Computed values

1. AgCrP2Se6 in C2: r2SCAN+rVV10 band centre from the valence band top (filled shells, Se 4p) -3.15 eV